Calculated properties

PET-MAD-S 1.6 (machine-learned potential) gives rock-salt magnesium selenide a cell volume V of 164.2 Å³ and a number of formula units Z of 4.